First-principles data

rhombohedral Li3YF6 [R3, #146] / r²SCAN, at 0 K, by one route / P_s 43.9 μC cm⁻²
orthorhombic lithium thioantimonate [Pmn21, #31] / r²SCAN+rVV10, at 0 K, by one route / P_s 58.2 μC cm⁻²
rhombohedral KNaCa2Cl6 [R3, #146] / r²SCAN, at 0 K, by one route / P_s 14.3 μC cm⁻²
Ag3GeS3Cl [Cmc21] / r²SCAN, at 0 K, by one route / P_s 44.7 μC cm⁻²
monoclinic Ti3Sn4Ge2F24 [C2, #5] / rev-vdW-DF2, at 0 K, by one route / P_s 39.2 μC cm⁻²
rhombohedral LiFe2NbO6 [R3, #146] / r²SCAN+U, at 0 K, by one route / P_s 119.4 μC cm⁻²
monoclinic RDP [P21/m, #11] / r²SCAN+rVV10, at 0 K, by one route / P_s 0.0 μC cm⁻²; vs expt.: RbH2PO4 (phase not stated): spontaneous polarisation 5.6 μC/cm² (single crystal, saturation value)
ice VIII (water) [I41/amd, #141] / rev-vdW-DF2, at 0 K, by one route / P_s 0.0 μC cm⁻²